Simulation summary

At the r2SCAN level, CsZr5O2N4 in P-3m1 shows a theoretical bandgap energy of 0.00 eV. At the r2SCAN+rVV10 level, C16H18Br2N2Zn in P21/m shows a theoretical bandgap energy of 1.95 eV.